First-principles data

compound & symmetry & method & result \\
\hline
monoclinic ZrV$_{3}$O$_{9}$ & #9 & HSE06 hybrid DFT & volume of the unit cell (Z = 4) 891.3 Å³ \\
tetragonal MnCr$_{3}$Te$_{4}$ & #111 & DFT (PBEsol) & volume of the unit cell 202.4 Å³; number of formula units Z 1 \\
CuAu-ordered Ga$_{2}$PAs & - & r2SCAN meta-GGA & volume of the unit cell 85.76 Å³; number of formula units Z 1; volume per atom 21.44 Å³ \\
B2 rhodium aluminide & - & r2SCAN meta-GGA & volume of the unit cell 26.40 Å³; number of formula units Z 1 \\
cotunnite (lead(II) chloride) & - & rVV10 & volume of the unit cell 319.7 Å³; number of atoms in the cell 12 \\
InGa2Sb3 & Imm2 & PET-MAD-S 1.6 (machine-learned potential) & volume of the unit cell 370.1 Å³; number of atoms in the cell 12; volume per atom 30.84 Å³ \\
tetragonal Rb$_{2}$HgF$_{4}$ & #139 & LAK & volume of the unit cell 291.2 Å³; number of atoms in the cell 14 \\
MgGe(BO3)2 & R-3 & HSE06 hybrid DFT & volume of the unit cell (hexagonal axes) 261.0 Å³; number of formula units Z 3 \\
cubic platinum monogermanide & #198 & SevenNet-l3i5 (machine-learned potential) & volume of the unit cell 131.8 Å³; number of formula units Z 4; volume per atom 16.48 Å³ \\
rhombohedral LiNbN$_{2}$ & #166 & r2SCAN meta-GGA & volume of the unit cell (hexagonal axes, 12 atoms) 149.7 Å³ \\
TiMoN2 & P63/mmc & r2SCAN meta-GGA & volume of the unit cell 78.42 Å³; number of atoms in the cell 8 \\
tetragonal Mg$_{2}$ScBiO$_{6}$ & #123 & MACE-MPA-0 (machine-learned potential) & volume of the unit cell 137.5 Å³; number of formula units Z 1; volume per atom 13.75 Å³ \\